We ran DFT (r2SCAN) on substitutional lead on the aluminum site (PbAl) in a-LaAlO3 (mean over sites, Fermi level at the valence band's top, against fcc Pb and fcc Al) (remark: the same calculation in HSE06 failed its lab check; a learned potential made the glass) and found that its formation energy in charge state +1 is 5.36 eV, its formation energy in charge state 0 is 6.80 eV and its formation energy in charge state -1 is 7.99 eV. We ran DFT-PBEsol on Ti2MoIr (space group Fm-3m) and found that its electronic density of states near the Fermi level (within about 0.2 eV) is 0.803 states/eV per atom, its ⟨vF⟩ is 4.032 10⁵ m/s, its polycrystalline shear modulus in the Voigt-Reuss-Hill approximation is 97.96 GPa, its E_Hill is 256.9 GPa, its C11 is 385.8 GPa and its C12 is 147.8 GPa. When LaCo2 (space group P6/mmm) is calculated with PBEsol+DMFT, the largest persistent d-electron local moment in the paramagnet is 0.521 μ_B, the largest unscreened (instantaneous) d-shell local moment is 1.517 μ_B and the mass enhancement m*/m is 1.905. When Ba2ZrO4(110)/AlGaN2(100) [wurtzite (11-20)] is calculated with r2SCAN+rVV10, the ideal work of separation (W_sep) is 1.95 J/m², the minimum atom–atom distance between film and substrate is 1.77 Å and the interfacial dipole shift is -1.30 eV. We ran DFT (r2SCAN) on TaFeNi2 (space group P4/mmm) and found that its enthalpy of formation is -0.1 eV per atom. When Ti2VB2 (space group Immm) is calculated with DFT (r2SCAN), the plasma frequency ωp is 3.29 eV, the vF,rms is 2.92 ×10⁵ m/s, the resistivity–mean free path product (ρλ) is 14.8 ×10⁻¹⁶ Ω m², the min. plasma freq. is 2.53 eV, the largest principal plasma frequency is 3.88 eV and the electrical resistivity times electron mean free path (ρ·λ) for transport along the best axis is 10.9 ×10⁻¹⁶ Ω m². We ran DFT (r2SCAN) on Sc6NbIn5 (space group Cmmm) and found that its ε2^inter(0.5 eV) is 57, its ε2^inter(0.75 eV) is 33, its ε2^inter(1 eV) is 25, its ε2^inter(1.25 eV) is 25, its ε2^inter(1.5 eV) is 29 and its ε2^inter(2 eV) is 21. When Na5BiTe4 (space group Immm) is calculated with r2SCAN+rVV10 shifted to the HSE06 gap, the static refractive index n(0) is 2.69, the electronic part of the relative permittivity (εel) is 7.24, the n at 589 nm is 3.39, the optical birefringence (λ → ∞) is 0.135, the birefringence at 589 nm is 0.381 and the photon energy hν at the 1 per micron onset of direct absorption is 1.99 eV. We ran DFT (r2SCAN) on TaRu3 (space group I4/mmm) and found that its electron-phonon resistivity at 300 K is 22 μΩ-cm. We ran DFT (r2SCAN) on Mg3Ag4Ga (space group I4/mmm) and found that its plasma frequency ωp is 6.64 eV, its vF,rms is 11.8 ×10⁵ m/s, its resistivity–mean free path product (ρλ) is 13.7 ×10⁻¹⁶ Ω m², its min. plasma freq. is 5.05 eV, its largest principal plasma frequency is 7.31 eV and its electrical resistivity times electron mean free path (ρ·λ) for transport along the best axis is 11.5 ×10⁻¹⁶ Ω m². When Sr5Ge2N6 (space group C2/c) is calculated with DFT (r2SCAN), the conduction-band density-of-states effective mass is 0.30 m_0, the electron effective density of states (Nc) at room temperature is 4.2e+18 per cm³, the energy offset of the second conduction band from the first is 0.91 eV, the effective mass of holes is 1.9 m_0, the mdh* is 2.8 m_0 and the VB effective density of states at room temperature is 1.2e+20 per cm³. We ran hybrid DFT (HSE06) on PbS (space group Fm-3m) and found that its computed energy gap including spin-orbit interaction is 0.44 eV. In the lab, it shows a band gap of 0.41 eV (bulk).